First-principles data

Within r²SCAN+DMFT at 600 K with a fixed double counting, orthorhombic Sc2Ti3Si4 (Pnma) (double counting: fixed, bands: r2scan, kelvin: 600) is found to have a magnetic ions' share of the states at the poorer edge of the gap by DMFT, taken as 0 if there is no gap or a wide band sets it of 0.00 % and an electronic heat capacity coefficient by DMFT of 19.98 mJ/(mol K²).
rhombohedral Ag4Bi3InS8 (R-3m) was studied in r2SCAN, where its energy above hull equals 28 meV/atom, its cohesive energy equals 3.13 eV/atom, its states at Fermi level equals 0.04 per eV per atom, its unenhanced Sommerfeld coefficient equals 1.6 mJ/(mol K²), its density equals 6.84 g/cm³ and its formation energy with spin-orbit coupling equals -0.297 eV/atom.
CrB4 (Pnnm) was studied in PBEsol, where its mean linear thermal expansion coefficient at 300 K equals 4.850 10⁻⁶/K, its mean Grüneisen parameter at 300 K equals 1.280, its heat capacity at constant pressure at 300 K equals 69.25 J/(mol K) and its entropy at 298.15 K equals 39.135 J/(mol K).
Within r2SCAN, orthorhombic NiRhZn3 (Cmcm) is found to have an energy above hull of 50 meV/atom, a cohesive energy of 3.21 eV/atom, a states at Fermi level of 0.29 per eV per atom, an unenhanced Sommerfeld coefficient of 3.40 mJ/(mol K²) and a density of 9.29 g/cm³.
monoclinic LiTl2IrO6 (C2/m) was studied in r2SCAN, where its energy above hull equals 44 meV/atom, its cohesive energy equals 4.00 eV/atom, its states at Fermi level equals 0.13 per eV per atom, its unenhanced Sommerfeld coefficient equals 3.1 mJ/(mol K²), its density equals 9.75 g/cm³ and its formation energy with spin-orbit coupling equals -0.995 eV/atom.
zircon-type TmVO4 was studied in r2SCAN, where its vibrational entropy (50 K) equals 7.8 J/(mol K), its vibrational entropy (100 K) equals 30.6 J/(mol K), its vibrational entropy (200 K) equals 79.8 J/(mol K), its vibrational entropy (298 K) equals 120.0 J/(mol K), its vibrational entropy (600 K) equals 207.0 J/(mol K) and its vibrational entropy (1000 K) equals 279.0 J/(mol K).
Within r2SCAN, monoclinic NiVSe2 (P21/m) is found to have an energy above hull of 70 meV/atom, a cohesive energy of 4.26 eV/atom, a states at Fermi level of 0.60 per eV per atom, an unenhanced Sommerfeld coefficient of 5.68 mJ/(mol K²) and a density of 6.06 g/cm³.
Within r2SCAN, orthorhombic Sr6Co(CN2)2N3 (P21212) is found to have an isochoric heat capacity (50 K) of 82 J/(mol K), an isochoric heat capacity (100 K) of 187 J/(mol K), an isochoric heat capacity (200 K) of 277 J/(mol K), an isochoric heat capacity (298 K) of 317 J/(mol K), an isochoric heat capacity (600 K) of 362 J/(mol K) and an isochoric heat capacity (1000 K) of 381 J/(mol K).